Calculated properties

* MgVSiO4 in Imma: r2SCAN+U cell volume V 555.5 Å³, number of formula units Z 8